Within r2SCAN+rVV10, ZrF3 (P63/mcm) is found to have a net moment of 0.00 μB/formula unit.